Computed values

We ran DFT-PBEsol on bcc antimony and found that its volume of the unit cell is 51.96 Å³ and its number of atoms in the cell is 2.

When NaCuInS3 [Imm2, #44] is calculated with PET-MAD-S 1.6 (machine-learned potential), the cell volume V is 236.3 Å³ and the number of formula units Z is 2.

We ran DFT-PBEsol on Ti4MoC2N3 [R3m] and found that its unit cell volume (hexagonal axes) is 288.7 Å³, its number of formula units Z is 3 and its volume per atom is 9.624 Å³.

We ran DFT-PBE on InP [P63/mmc] and found that its cell volume V is 86.45 Å³, its number of atoms in the cell is 4 and its volume per atom is 21.61 Å³.

We ran PBE+U on Eu2SrTi3O9 [P63/mmc, #194] and found that its unit-cell volume (Z = 2) is 380.1 Å³.

We ran DFT-r2SCAN on Y2Re3Mn3Al2B2 [Cm, #8] and found that its unit cell volume (Z = 2) is 371.3 Å³.

When zinc-blende tantalum carbide is calculated with DFT-PBEsol, the conventional cell volume (Z = 4) is 110.2 Å³ and the volume per atom is 13.78 Å³.

We ran DFT-r2SCAN on MgZrCuRh [P-42m] and found that its conventional cell volume is 262.0 Å³ and its number of formula units Z is 4.

When GaAl2As3 [C222, #21] is calculated with GFN1-xTB (tight binding), the unit cell volume is 538.3 Å³, the number of atoms in the cell is 24 and the volume per atom is 22.43 Å³.

When BaMg2Ni3 [P4/mmm, #123] is calculated with DFT-PBEsol, the conventional cell volume is 102.2 Å³ and the number of atoms in the cell is 6.

When MnRh3 [Pm-3m, #221] is calculated with DFT-r2SCAN, the cell volume (4 atoms) is 54.88 Å³.

When Al5P3AsSb [R3m] is calculated with DFT-PBEsol, the conventional cell volume (hexagonal axes, 30 atoms) is 674.7 Å³ and the volume per atom is 22.49 Å³.

We ran DFT-PBEsol on Ba2AuP [R3m, #160] and found that its cell volume (hexagonal axes) is 417.2 Å³ and its number of atoms in the cell is 12.

We ran DFT-r2SCAN on Ta2WAl [P4/mmm, #123] and found that its conventional cell volume is 67.11 Å³ and its number of atoms in the cell is 4.

We ran PW91 on cubic lutetium dihydride and found that its volume of the unit cell is 125.1 Å³, its number of atoms in the cell is 12 and its volume per atom is 10.43 Å³.

We ran SG4 on ZrWVN2 [Cc, #9] and found that its cell volume (20 atoms) is 230.9 Å³ and its volume per atom is 11.55 Å³.

When cesium lead chloride [R-3, #148] is calculated with r2SCAN+rVV10, the conventional cell volume (hexagonal axes, Z = 6) is 1125 Å³.

When InGa3N2As2 [Cmm2, #35] is calculated with DFT-r2SCAN, the volume of the conventional unit cell is 281.9 Å³ and the number of formula units Z is 2.

We ran DFT-r2SCAN on Sr2CuO2Se [P4/mmm, #123] and found that its volume of the unit cell (6 atoms) is 106.4 Å³ and its volume per atom is 17.73 Å³.

We ran DFT-r2SCAN on Lu3Os4Si13 [Pm-3n] and found that its cell volume V is 662.8 Å³, its number of atoms in the cell is 40 and its volume per atom is 16.57 Å³.

When Hf2ZnGa [P4/mmm] is calculated with DFT-PBEsol, the cell volume V is 69.85 Å³, the number of atoms in the cell is 4 and the volume per atom is 17.46 Å³.

We ran DFT-r2SCAN on RhSi3P3 [P1, #1] and found that its unit-cell volume (Z = 1) is 116.5 Å³ and its volume per atom is 16.65 Å³.

We ran mBEEF on Sc3SeP2 [Immm, #71] and found that its unit cell volume (12 atoms) is 233.4 Å³.

We ran r2SCAN+rVV10 on CuAlTeSe [I212121, #24] and found that its volume of the unit cell (Z = 4) is 384.8 Å³ and its volume per atom is 24.05 Å³.